Simulation summary

[DFT-r2SCAN] Ni50Si32Co18 amorphous alloy (remark: a learned potential made the glass; some cells are partly ordered): vibrational entropy (300 K) = 3.27 k_B per atom, zero-point energy (ZPE) = 43.1 meV/atom
[DFT-r2SCAN] cubic AgZnCr4S8 (space group F-43m): Cv (T = 50 K) = 59 J/(mol K), Cv (T = 100 K) = 161 J/(mol K), Cv (T = 200 K) = 274 J/(mol K), Cv (T = 298 K) = 311 J/(mol K), Cv (T = 600 K) = 339 J/(mol K), Cv (T = 1000 K) = 346 J/(mol K)
[r²SCAN+rVV10] monoclinic La4ZnSe2S (space group P2/m): convex hull distance ΔE_hull = 53 meV/atom, crystal binding energy relative to isolated atoms = 5.17 eV per atom, total density of states (TDOS) at EF = 0.48 per eV per atom, bare Sommerfeld coefficient = 9.12 mJ/(mol K²), ρ = 6.03 g cm⁻³
[r²SCAN+rVV10] monoclinic BaSnS2 (space group Pm): vibrational entropy at 50 K = 22.8 J/(mol K), vibrational entropy at 100 K = 59.6 J/(mol K), vibrational entropy at 200 K = 115.6 J/(mol K), vibrational entropy at 298 K = 152.4 J/(mol K), vibrational entropy at 600 K = 220.0 J/(mol K), vibrational entropy at 1000 K = 270.8 J/(mol K)
[PBEsol+DMFT] YMnVSi2 (space group I-4m2), (100) surface, 3.8 Å film: Sommerfeld coefficient γ = 35.020 mJ/(mol K²)
[PBEsol+DMFT] CrP2 (space group C2/m), (100) surface, 10.6 Å film: Sommerfeld coefficient γ = 4.245 mJ/(mol K²)
[DFT-r2SCAN] orthorhombic Cr5FeRh6 (space group Immm): crystal binding energy relative to isolated atoms = 4.72 eV per atom, total density of states (TDOS) at EF = 0.98 per eV per atom, bare Sommerfeld coefficient = 27.7 mJ/(mol K²), ρ = 9.59 g cm⁻³
[r²SCAN+U] scheelite-type UGeO4: vibrational entropy at 50 K = 8.4 J/(mol K), vibrational entropy at 100 K = 30.0 J/(mol K), vibrational entropy at 200 K = 78.0 J/(mol K), vibrational entropy at 298 K = 119.4 J/(mol K), vibrational entropy at 600 K = 208.2 J/(mol K), vibrational entropy at 1000 K = 280.8 J/(mol K)